When Ca2Cu (space group No. 62) is calculated with r²SCAN+rVV10, the relative change in cell parameter a (%) for a relative volume change of 1% is 0.46, the Δb/b (%) per 1% ΔV/V is 0.21 and the relative change in cell parameter c (%) for a relative volume change of 1% is 0.32.